First-principles data

r2SCAN+D4 gives CLiLu [F-43m, No. 216] a computed Kane parameter Ep for the transition across the lowest direct bandgap of 0.88 eV and a computed absorption onset offset E_onset − Eg of 0.00 eV.

r2SCAN predicts that BiHNa4 [Cmc2_1, No. 36] has a computed Kane parameter Ep for the transition across the lowest direct bandgap of 1.76 eV and a computed absorption onset offset E_onset − Eg of 0.33 eV.

r2SCAN+rVV10 predicts that I2Nb2STe [Imm2, No. 44] (gap: G0W0, wavelength: 1064, thickness: 500) has a computed Kane parameter Ep for the transition across the lowest direct bandgap of 0.02 eV.

r2SCAN+rVV10 predicts that mixed-valence perovskite AuCsI3 has a computed Kane parameter Ep for the transition across the lowest direct bandgap of 3.41 eV.

r2SCAN+rVV10 gives CSi [P6_3/mmc, No. 194] a computed Kane parameter Ep for the transition across the lowest direct bandgap of 2.50 eV.

r2SCAN gives CuIn2NaO4 [P-3m1, No. 164] a computed Kane parameter Ep for the transition across the lowest direct bandgap of 0.00 eV.

r2SCAN predicts that SrAgTeF [P4/nmm] (gap: G0W0, wavelength: 450, thickness: 500) has a computed Kane parameter Ep for the transition across the lowest direct bandgap of 3.51 eV.

r2SCAN+rVV10 gives AsNaRb2 [P6_3/mmc, No. 194] a computed Kane parameter Ep for the transition across the lowest direct bandgap of 0.00 eV and a computed absorption onset offset E_onset − Eg of 0.28 eV.

r2SCAN predicts that AsGe [P2/m, No. 10] has a computed Kane parameter Ep for the transition across the lowest direct bandgap of 1.90 eV and a computed absorption onset offset E_onset − Eg of 0.66 eV.

r2SCAN gives C2Li2O4 [P-1, No. 2] (gap: HSE06, wavelength: 589, thickness: 500) a computed Kane parameter Ep for the transition across the lowest direct bandgap of 0.01 eV.

r2SCAN gives cubic perovskite AgF3Mg a computed Kane parameter Ep for the transition across the lowest direct bandgap of 0.00 eV.

r2SCAN predicts that rutile O2Sn has a computed Kane parameter Ep for the transition across the lowest direct bandgap of 0.00 eV.

r2SCAN predicts that cubic double perovskite Ba2CaMoO6 has a computed Kane parameter Ep for the transition across the lowest direct bandgap of 0.00 eV.

r2SCAN predicts that NaBaH3 [I4/mcm] (gap: HSE06, wavelength: 589, thickness: 500) has a computed Kane parameter Ep for the transition across the lowest direct bandgap of 0.00 eV.

r2SCAN+rVV10 gives BaS2 [I4/mcm] a computed Kane parameter Ep for the transition across the lowest direct bandgap of 0.00 eV.

r2SCAN predicts that TiSnOF4 [P4] has a computed Kane parameter Ep for the transition across the lowest direct bandgap of 0.05 eV.

r2SCAN predicts that BaLiP [P-6m2, No. 187] has a computed Kane parameter Ep for the transition across the lowest direct bandgap of 2.95 eV.

r2SCAN+rVV10 predicts that MgNa5SbSn [Pmmn, No. 59] has a computed Kane parameter Ep for the transition across the lowest direct bandgap of 2.85 eV and a computed absorption onset offset E_onset − Eg of 0.12 eV.

r2SCAN+D4 predicts that BiTeCl [P63mc] (gap: HSE06, wavelength: 589, thickness: 500) has a computed Kane parameter Ep for the transition across the lowest direct bandgap of 0.75 eV.

r2SCAN+rVV10 predicts that BrSbSe [P3m1, No. 156] has a computed Kane parameter Ep for the transition across the lowest direct bandgap of 0.69 eV and a computed absorption onset offset E_onset − Eg of 0.11 eV.

r2SCAN gives CaSiSr [Pnma, No. 62] (gap: HSE06, wavelength: 589, thickness: 500) a computed Kane parameter Ep for the transition across the lowest direct bandgap of 2.03 eV.

r2SCAN predicts that Al3CaLiN4 [I4_1/a, No. 88] has a computed Kane parameter Ep for the transition across the lowest direct bandgap of 0.00 eV.

r2SCAN+rVV10 predicts that KBa2NbS4F2 [P-1] has a computed Kane parameter Ep for the transition across the lowest direct bandgap of 0.56 eV.